{"formula": "MgCdZn₂Be₄Te₈", "sg": "P1", "xc": "r2SCAN meta-GGA", "conventional cell volume [Å³]": 427.2, "number of formula units Z": 1, "volume per atom [Å³]": 26.70}
{"formula": "GaBP₂", "sg": "P-4m2", "xc": "r2SCAN meta-GGA", "unit cell volume (Z = 1) [Å³]": 62.58, "volume per atom [Å³]": 15.64}
{"formula": "Mg2Al2Te5", "sg": "P-3m1", "xc": "r2SCAN+rVV10", "volume of the unit cell [Å³]": 268.7, "number of formula units Z": 1}
{"formula": "Zr₅ScC₃", "sg": "Cm", "xc": "r2SCAN+rVV10", "cell volume (Z = 2) [Å³]": 310.1}